We ran DFT-PBEsol on the Ba-Au compound BaAu5 in P6/mmm and found that its magnetic moment per formula unit is 0.00 μB.
When Nb3Br8 (triniobium octabromide) in R-3m is calculated with r2SCAN+rVV10, the magnetic moment per formula unit is 0.00 μB.
We ran DFT-r2SCAN on Cs2Fe2O3 in I213 and found that its magnetic moment per formula unit is 0.00 μB.
When Ba2BN2Br in R-3m is calculated with DFT-r2SCAN, the magnetic moment per formula unit is 0.00 μB.
We ran r2SCAN+rVV10 on Rb2ZrF6 in P-3m1 and found that its magnetic moment per formula unit is 0.00 μB.
When the Co-Ag compound Co7Ag in P-6m2 is calculated with BEEF-vdW (remark: another spin order may be lower), the magnetic moment per formula unit is 11.59 μB.
We ran r2SCANh on Hg16Cd16O31S in Cm and found that its magnetic moment per formula unit is 0.00 μB.
We ran PBE+U on BaSrMn4O8 in Immm and found that its magnetic moment per formula unit is 0.00 μB.
When the Hf-Fe-Co-Ni compound Hf2FeCoNi5 in P-1 is calculated with DFT-PBEsol (remark: another spin order may be lower), the magnetic moment per formula unit is 3.08 μB.
We ran r2SCAN+rVV10 on BiInO2 in Pnma and found that its magnetic moment per formula unit is 0.00 μB.
We ran DFT-PBEsol on CrGa4 in C2/m and found that its magnetic moment per formula unit is 0.00 μB.
We ran DFT-r2SCAN on Hf3Ru3GeAs2 in P-62m and found that its magnetic moment per formula unit is 0.00 μB.
We ran DFT-PBEsol on the Cr-Rh compound Cr3Rh13 in Amm2 (remark: other calculations of this phase find no net moment) and found that its magnetic moment per formula unit is 2.51 μB.
When NiMnSb2O6 in P2_1/c is calculated with DFT-PBE, the magnetic moment per formula unit is 0.00 μB.
We ran SCAN+rVV10 on Co2Te in Cmcm and found that its magnetic moment per formula unit is 2.89 μB.
We ran r2SCAN+D4 on Al5Ta24Se49 in Cm (remark: the magnetic order is undecided) and found that its magnetic moment per formula unit is 1.74 μB.
When KNaZnO2 (potassium sodium zinc oxide) in C2/m is calculated with DFT-r2SCAN, the magnetic moment per formula unit is 0.00 μB.
When HfTi2Se4 (hafnium titanium selenide) in Pnnm is calculated with r2SCAN+rVV10, the magnetic moment per formula unit is 0.00 μB.
We ran DFT-r2SCAN on NiPt8Cu2 in C2/m and found that its magnetic moment per formula unit is 1.85 μB.
When Heusler Co2FeGe is calculated with revPBE, the magnetic moment per formula unit is 5.75 μB.
When Cr11Si24Sb in F222 is calculated with r2SCANh, the magnetic moment per formula unit is 0.99 μB.
We ran DFT-PBE on the La-Pt-Cd compound La2Pt2Cd in P4/mbm and found that its magnetic moment per formula unit is 0.00 μB.
When ScInS3 (scandium indium sulfide) in C2/m is calculated with DFT-r2SCAN, the magnetic moment per formula unit is 0.00 μB.
When TaV2Te6 (tantalum vanadium telluride) in C2/m is calculated with r2SCAN+rVV10, the magnetic moment per formula unit is 3.62 μB.